Ca1 O3 Zr1 (R3c, No. 161), mobile electrons / HSE06 with spin–orbit coupling / highest power factor over relaxation time (300 K): 12 ×10¹⁰ W/(m K² s) / highest power factor over relaxation time (600 K): 39 ×10¹⁰ W/(m K² s) / highest power factor over relaxation time (900 K): 59 ×10¹⁰ W/(m K² s)
hexagonal Zr(101̄0) on cubic CaO(100) / r2SCAN+rVV10 with HSE06 band edges (remark: this method failed a lab check: a barrier's change between two metals on one substrate) / electron barrier: 0.925 eV / hole barrier: 4.39 eV
MgAu2O4 (I41/a) / HSE06 / calculated band gap: 2.95 eV
Ba2Pd6AuB (R-3m) / r2SCAN / energy of formation: -0.55 eV per atom
Sr2YRh4Sn3 (P-4m2) / r2SCAN / volume: 22.9 Å³ per atom
spinel Si₃N₄ / r2SCAN / lowest optical phonon at the zone centre (negative if imaginary): 319.4 cm⁻¹ / mean electronic relative permittivity: 4.904 / long-wavelength refractive index (mean over directions): 2.215 / birefringence (extraordinary less ordinary index): 0.000 [measured: Si3N4 (amorphous): refractive index = 2 (at 1060 nm, 298 K); Si3N4 (phase not stated): electronic permittivity = 4]
HfAgAuZn (F-43m) / r2SCAN / states at the Fermi level: 0.34 per eV per atom
In₂AsP(001) with a Be overlayer / r2SCAN / interface energy: 1.44 J/m²
Ag1 Mg2 Pd6 (P4₂/mnm, No. 136) / r2SCAN / mean Bader charge (Mg): 1.61 e / mean Bader charge (Pd): -0.50 e / mean Bader charge (Ag): -0.21 e
Au1 Pd1 Pt1 (C2/m, No. 12) / r2SCAN / interband ε2 (3 eV): 10 / interband ε2 (5 eV): 4.9
Al11 As27 Cd8 Sn8 (I4̄m2, No. 119) / r2SCAN+rVV10 / volume: 25.7 Å³ per atom
Li3CuF6 (R3) / PBEsol+U+D3(BJ) / calculated band gap: 1.88 eV
Ga5 Ru1 Zr1 (P4/mmm, No. 123) / r2SCAN / interband ε2 (3 eV): 15 / interband ε2 (5 eV): 11
B2 Cs2 Li1 Nd1 O6 (Pbcm, No. 57) / r2SCAN / electronic permittivity: 2.98 / ionic permittivity: 6.97 / refractive index: 1.73 / birefringence: 0.009 / reflectance below the gap: 0.071 / electronic polarisability: 17.7 Å³ per formula unit
Ag2 F6 Hf1 (P6̄2m, No. 189), V_F, Wyckoff site 3g, x = 0.66, y = 0, z = 0.5 / r2SCAN with HSE06 band edges / emission width at 300 K (hole capture at charge -1): 0.56 eV
F4 Ra1 Sn1 (P4/nmm, No. 129) / r2SCAN with spin–orbit coupling / r2SCAN gap with the coupling: 3.86 eV
4H-SiC (P63mc), Nb on Si's site / r2SCAN, against HSE06's band edges / defect's donor level, below the conduction-band bottom: 0.91 eV / defect's acceptor level, above the valence-band top: 2.87 eV / defect's deepest level, from the nearer band edge: 0.91 eV
As2 Ba1 Ce1 (Fd3̄m, No. 227) / r2SCAN+rVV10 / volume: 30.7 Å³ per atom
Ag1 B1 Hf1 (Cmcm, No. 63) / r2SCAN / colour CIELAB (L*): 73 / colour CIELAB (a*): 4 / colour CIELAB (b*): 3 / colour CIELAB (C*): 5
Bi1 Br2 Cl1 (C2/m, No. 12) / r2SCAN+rVV10 / electrons per atom (filled shells, Bi 6s): 2.0 / band centre from the valence band top (filled shells, Bi 6s): -9.22 eV / electrons per atom (filled shells, Bi 6p): 1.9 / electrons per atom (filled shells, Br 4p): 5.3 / band centre from the valence band top (filled shells, Br 4p): -1.48 eV / electrons per atom (filled shells, Cl 3p): 5.4
Pb5Zr4TiO15 (Cm), Pb on Zr's site, site 2a at 0.45 0 0.11, in the growth that favours it most / r2SCAN with HSE06 band edges (remark: further charges may be stable) / formation energy with Fermi level at valence band top (charge -1): 3.51 eV / formation energy with Fermi level at valence band top (charge -2): 5.34 eV
Ca2 Ga1 N1 (Cmcm, No. 63) / r2SCAN / interband ε2 (3 eV): 8.4 / interband ε2 (5 eV): 5.3
F8 Ge2 Zr1 (C2/m, No. 12), two-dimensional (2D) nanosheet, N = 2 layers / HISS / surface ionization energy: 8.25 eV
CsUH2Br8 (P-1) / r2SCAN+rVV10 / sizes of spin moments (with spin-orbit coupling, U): 1.09 μB
Mg2Ru3O8 (C2/m) / r2SCAN / shear modulus: 50 GPa / Young's modulus: 135 GPa
Al2 Eu1 Si2 (P3̄m1, No. 164) / r2SCAN / electrons per atom (filled shells, Eu 5d): 1.7 / band centre from the Fermi level (filled shells, Eu 5d): -3.18 eV / electrons per atom (filled shells, Eu 4f): 6.8 / band centre from the Fermi level (filled shells, Eu 4f): -0.31 eV / electrons per atom (filled shells, Al 3p): 1.9 / band centre from the Fermi level (filled shells, Al 3p): -4.41 eV
Hf1 O2 (Pca2₁, No. 29), B_O, 4a site at (0.13, 0.43, 0.36) / HSE06 (remark: further charges may be stable) / zero phonon line (hole capture at charge +2): 3.86 eV / relaxation energy (hole capture at charge +2): 1.47 eV / emission peak if radiative (hole capture at charge +2): 2.39 eV / emission width at 300 K (hole capture at charge +2): 0.83 eV
Cs2NaInF6 (Fm-3m), (100) surface, ending in half a plane of Cs over F / r2SCAN / filled surface states above valence top: 0.26 eV / tensile surface stress averaged over directions: 0.8 N/m
CrFe2Pd2 (I4/mmm), at 1.5 GPa / r2SCAN (remark: doubtful) / density of states within about 0.2 eV of the Fermi level: 0.620 states/eV per atom / spin polarisation near the Fermi level: -38.19 % / largest spin moment on one atom: 3.192 μB
K4 O12 Sr1 U3 (Im3̄m, No. 229), (100) surface, outermost layer half a layer of K₄O₂, subsurface O / r2SCAN / calculated gap at face: 2.10 eV
C1 Cd1 Hf2 (R3m, No. 160) / PBEsol / energy of formation: -0.59 eV per atom
a-O₀.₆₆₆₇Ti₀.₃₃₃₃, Kᵢ, average over sites / r2SCAN (remark: the same calculation in HSE06 failed its lab check; a learned potential made the glass) / transition level above valence band (+1/0): 2.87 eV